DFT results

PBEsol predicts that GeSn2SiO8 in Cmm2 has a minimum optical phonon frequency ω_min at the Γ point (imaginary modes negative) of 131.8 cm⁻¹, a relative permittivity ε_r (electronic contribution, averaged over directions) of 4.329, a mean linear expansion coefficient α at 300 K of 4.848 ppm/K, a Grüneisen constant γ at 300 K of 1.088, a heat capacity at 300 K under constant pressure of 211.9 J/(mol K) and a S(298.15 K) of 181.0 J/(mol K).
PBEsol predicts that cadmium cyanamide (CdCN2) in R-3m, #166 has a minimum optical phonon frequency ω_min at the Γ point (imaginary modes negative) of 192.9 cm⁻¹, a mean linear expansion coefficient α at 300 K of 10.30 ppm/K, an in-plane (⊥ c) coefficient of linear thermal expansion at 300 K of 12.98 ppm/K, a linear thermal expansion coefficient parallel to the c axis at 300 K of 4.923 ppm/K, a Grüneisen constant γ at 300 K of 1.257 and a heat capacity at 300 K under constant pressure of 70.80 J/(mol K).
PBEsol predicts that L12 NbZn3 has a minimum optical phonon frequency ω_min at the Γ point (imaginary modes negative) of 149.2 cm⁻¹, a mean linear expansion coefficient α at 300 K of 10.42 ppm/K, a Grüneisen constant γ at 300 K of 1.646, a heat capacity at 300 K under constant pressure of 96.60 J/(mol K) and a S(298.15 K) of 129.20 J/(mol K).
r2SCAN gives NiCu2Sn in P4/mmm a minimum optical phonon frequency ω_min at the Γ point (imaginary modes negative) of 128.7 cm⁻¹, a mean linear expansion coefficient α at 300 K of 16.49 ppm/K, a Grüneisen constant γ at 300 K of 2.442, a heat capacity at 300 K under constant pressure of 100.20 J/(mol K) and a S(298.15 K) of 145.32 J/(mol K).